DFT results

crystal, space group, case, theory, remark, result
Al6GaP4As3, No. 160, -, PET-OMAD-S (machine-learned potential), -, B_0 76 GPa
MgIrCuGa, No. 216, -, DFT-r2SCAN, -, density of states at the Fermi energy 0.35 per eV per atom
IrPTe, No. 61, -, DFT-r2SCAN, -, EFG V_zz (P) 8.71 ×10²¹ V/m²; phosphorus electric field gradient (EFG) asymmetry parameter 0.18; EFG V_zz (Te) 19.4 ×10²¹ V/m²; tellurium electric field gradient (EFG) asymmetry parameter 0.42
Ir, -, "substitutional platinum atom (Pt_{Ir}), 1 in 27", DFT-r2SCAN, -, DOS within ~0.4 eV of E_F 0.895 states/eV per atom
La3P2S, No. 71, -, DFT-PBEsol, -, softest optical mode frequency at q = 0 (negative if unstable) 104.3 cm^-1
glassy Ge33Te29Se7S31 (at.%), -, -, r²SCAN+rVV10, a learned potential made the glass; this method failed its lab check; its conductivities tend to be low, Allen–Feldman thermal conductivity κ_AF at T = 100 K 0.129 W m-1 K-1; Allen–Feldman thermal conductivity κ_AF at T = 150 K 0.138 W m-1 K-1; Allen–Feldman thermal conductivity κ_AF at T = 200 K 0.142 W m-1 K-1; Allen–Feldman thermal conductivity κ_AF at T = 250 K 0.144 W m-1 K-1; Allen–Feldman thermal conductivity κ_AF at T = 400 K 0.147 W m-1 K-1; Allen–Feldman thermal conductivity κ_AF at T = 500 K 0.148 W m-1 K-1
hexagonal AuSn (10-10) on top of trigonal La2O2S (0001), -, -, r²SCAN+rVV10, -, closest atomic contact across the interface 2.13 Å; interface dipole potential step ΔV 1.08 eV
Sr2NF, Fd-3m, -, DFT-r2SCAN, -, E_form -2.07 eV/atom